{"compound": "L12 NbCo3", "system": "-1.6% uniaxial strain along [001]", "method": "DFT (PBEsol)", "theoretical bandgap [eV]": 0.00}
{"compound": "Cs2Sc2PaSe6", "space_group": "C2/m", "method": "HSE06 hybrid DFT", "theoretical bandgap [eV]": 1.83}
{"compound": "Ti2WSi2", "space_group": "P4/mbm", "method": "revTPSS", "theoretical bandgap [eV]": 0.00}
{"compound": "Cs3DyEr2Te6", "space_group": "C2/m", "method": "HSE06 hybrid DFT", "remark": "4f levels left out", "theoretical bandgap [eV]": 1.89}
{"compound": "YBi4S7", "space_group": "Cm", "method": "r2SCAN+rVV10", "theoretical bandgap [eV]": 0.00}
{"compound": "RbAcS2", "space_group": "R-3m", "method": "HSE06 hybrid DFT", "theoretical bandgap [eV]": 3.75}
{"compound": "Li3Te", "space_group": "Pm-3m", "method": "DFT (PBEsol)", "theoretical bandgap [eV]": 0.00}
{"compound": "AgCd2InS4", "space_group": "I-42m", "system": "at 3 GPa", "method": "HSE06 hybrid DFT", "theoretical bandgap [eV]": 1.83}
{"compound": "scandium(III) nitride (ScN)", "space_group": "P-6m2", "method": "WC", "theoretical bandgap [eV]": 0.00, "lab value": "ScN (Fm-3m): band gap 0.9 eV"}
{"compound": "CsK2BiF6", "space_group": "R3", "system": "at 1.5 GPa", "method": "GW (G0W0 from r2SCAN)", "theoretical bandgap [eV]": 7.73}
{"compound": "NaCa2LaSe4", "space_group": "P2/m", "method": "r2SCAN+rVV10", "theoretical bandgap [eV]": 1.73}
{"compound": "Ca(AsF6)(BF4)", "space_group": "Pnma", "method": "HSE06 hybrid DFT", "theoretical bandgap [eV]": 7.94}
{"compound": "NaY2BiO6", "space_group": "R3", "method": "HSE06 hybrid DFT", "theoretical bandgap [eV]": 3.45}
{"compound": "C2H8NCl", "space_group": "P2_1/m", "method": "HSE06 hybrid DFT", "theoretical bandgap [eV]": 7.13}
{"compound": "MnCrP2", "space_group": "P6_3/mmc", "system": "on the lattice of MnWP2", "method": "r2SCAN-L", "theoretical bandgap [eV]": 0.00}
{"compound": "Sn(Se1−xTex)2 (x = 0.2595)", "space_group": "P-3m1", "system": "statistically disordered mixed crystal", "method": "HSE06 hybrid DFT", "theoretical bandgap [eV]": 0.73}